Calculated properties

Mg6InSn [P-6m2] by MACE-MPA-0 (machine-learned potential) -> elastic constant C<sub>44</sub> 14.10 GPa, VRH Poisson's ratio 0.330, longitudinal wave velocity of the polycrystalline aggregate 4.176 km/s, transverse sound velocity v<sub>t</sub> of the polycrystalline aggregate 2.103 km/s, θ<sub>D</sub> from elastic constants 247.7 K
Mg<sub>4</sub>Nb<sub>2</sub>S<sub>9</sub> [P6<sub>3</sub>/m] by MACE-MPA-0+D3(BJ) (machine-learned potential) -> elastic constant C<sub>44</sub> 19.32 GPa, VRH Poisson's ratio 0.339, longitudinal wave velocity of the polycrystalline aggregate 5.819 km/s, transverse sound velocity v<sub>t</sub> of the polycrystalline aggregate 2.871 km/s, θ<sub>D</sub> from elastic constants 352.0 K
ScAgLiAl [F-43m] by BEEF-vdW -> elastic constant C<sub>44</sub> 71.48 GPa, VRH Poisson's ratio 0.245, longitudinal wave velocity of the polycrystalline aggregate 5.408 km/s, transverse sound velocity v<sub>t</sub> of the polycrystalline aggregate 3.145 km/s, θ<sub>D</sub> from elastic constants 401.9 K
ordered Mg<sub>2</sub>PdSn<sub>0.5</sub>Ge<sub>0.5</sub> [P-6m2] by PET-MAD-S 1.6 (machine-learned potential) -> elastic constant C<sub>44</sub> 31.88 GPa, VRH Poisson's ratio 0.297, longitudinal wave velocity of the polycrystalline aggregate 4.673 km/s, transverse sound velocity v<sub>t</sub> of the polycrystalline aggregate 2.509 km/s, θ<sub>D</sub> from elastic constants 312.7 K
ordered HgSe<sub>0.375</sub>Te<sub>0.625</sub> [P3m1] by Stillinger-Weber (force field) -> elastic constant C<sub>44</sub> 14.13 GPa, VRH Poisson's ratio 0.345, longitudinal wave velocity of the polycrystalline aggregate 2.850 km/s, transverse sound velocity v<sub>t</sub> of the polycrystalline aggregate 1.386 km/s, θ<sub>D</sub> from elastic constants 146.7 K
Cd<sub>2</sub>GeS<sub>4</sub> [I-4] by PET-MAD-S 1.6 (machine-learned potential) -> elastic constant C<sub>44</sub> 22.71 GPa, VRH Poisson's ratio 0.292, longitudinal wave velocity of the polycrystalline aggregate 3.800 km/s, transverse sound velocity v<sub>t</sub> of the polycrystalline aggregate 2.061 km/s, θ<sub>D</sub> from elastic constants 237.3 K
In<sub>2</sub>Se<sub>5</sub> [I4/m] by PET-OMAD-S (machine-learned potential) -> elastic constant C<sub>44</sub> 14.44 GPa, VRH Poisson's ratio 0.154, longitudinal wave velocity of the polycrystalline aggregate 2.918 km/s, transverse sound velocity v<sub>t</sub> of the polycrystalline aggregate 1.866 km/s, θ<sub>D</sub> from elastic constants 204.8 K
Cs<sub>2</sub>GeCl<sub>5</sub>I [I4mm] by PET-OMAD-S (machine-learned potential) -> elastic constant C<sub>44</sub> 8.30 GPa, VRH Poisson's ratio 0.245, longitudinal wave velocity of the polycrystalline aggregate 2.274 km/s, transverse sound velocity v<sub>t</sub> of the polycrystalline aggregate 1.321 km/s, θ<sub>D</sub> from elastic constants 137.9 K
HfNbMoN<sub>3</sub> [P312] by PET-OMat-S (machine-learned potential) -> elastic constant C<sub>44</sub> 188.5 GPa, VRH Poisson's ratio 0.270, longitudinal wave velocity of the polycrystalline aggregate 6.917 km/s, transverse sound velocity v<sub>t</sub> of the polycrystalline aggregate 3.882 km/s, θ<sub>D</sub> from elastic constants 577.0 K
RuIr2 [P-3m1] by PET-OMAD-S (machine-learned potential) -> elastic constant C<sub>44</sub> 230.2 GPa, VRH Poisson's ratio 0.218, longitudinal wave velocity of the polycrystalline aggregate 5.981 km/s, transverse sound velocity v<sub>t</sub> of the polycrystalline aggregate 3.591 km/s, θ<sub>D</sub> from elastic constants 492.8 K
AgIn<sub>3</sub>P<sub>2</sub>Se<sub>2</sub> [P-4m2] by PET-OMAD-S (machine-learned potential) -> elastic constant C<sub>44</sub> 30.58 GPa, VRH Poisson's ratio 0.326, longitudinal wave velocity of the polycrystalline aggregate 4.113 km/s, transverse sound velocity v<sub>t</sub> of the polycrystalline aggregate 2.088 km/s, θ<sub>D</sub> from elastic constants 234.3 K
Ba2AgO4 [I4/mmm] by SevenNet-l3i5 (machine-learned potential) -> elastic constant C<sub>44</sub> 30.12 GPa, VRH Poisson's ratio 0.295, longitudinal wave velocity of the polycrystalline aggregate 4.455 km/s, transverse sound velocity v<sub>t</sub> of the polycrystalline aggregate 2.401 km/s, θ<sub>D</sub> from elastic constants 310.0 K
ordered Cd<sub>0.25</sub>Hg<sub>0.75</sub>S<sub>0.75</sub>Se<sub>0.25</sub> [R3m] by Stillinger-Weber (force field) -> elastic constant C<sub>44</sub> 23.21 GPa, VRH Poisson's ratio 0.316, longitudinal wave velocity of the polycrystalline aggregate 3.678 km/s, transverse sound velocity v<sub>t</sub> of the polycrystalline aggregate 1.909 km/s, θ<sub>D</sub> from elastic constants 215.3 K
NaK2F3 [I4/mmm] by PET-MAD-S 1.6 (machine-learned potential) -> elastic constant C<sub>44</sub> 14.65 GPa, VRH Poisson's ratio 0.263, longitudinal wave velocity of the polycrystalline aggregate 4.983 km/s, transverse sound velocity v<sub>t</sub> of the polycrystalline aggregate 2.825 km/s, θ<sub>D</sub> from elastic constants 364.3 K
Ni<sub>4</sub>BPb [P4/mmm] by PET-OMat-S (machine-learned potential) -> elastic constant C<sub>44</sub> 28.18 GPa, VRH Poisson's ratio 0.364, longitudinal wave velocity of the polycrystalline aggregate 4.480 km/s, transverse sound velocity v<sub>t</sub> of the polycrystalline aggregate 2.070 km/s, θ<sub>D</sub> from elastic constants 294.4 K
Zn<sub>6</sub>SSe<sub>4</sub>Te [P3m1] by PET-MAD-S 1.6 (machine-learned potential) -> elastic constant C<sub>44</sub> 24.47 GPa, VRH Poisson's ratio 0.293, longitudinal wave velocity of the polycrystalline aggregate 4.351 km/s, transverse sound velocity v<sub>t</sub> of the polycrystalline aggregate 2.355 km/s, θ<sub>D</sub> from elastic constants 274.6 K
Mo<sub>2</sub>W<sub>7</sub> [P-3m1] by EAM (force field) -> elastic constant C<sub>44</sub> 151.5 GPa, VRH Poisson's ratio 0.283, longitudinal wave velocity of the polycrystalline aggregate 5.377 km/s, transverse sound velocity v<sub>t</sub> of the polycrystalline aggregate 2.957 km/s, θ<sub>D</sub> from elastic constants 390.4 K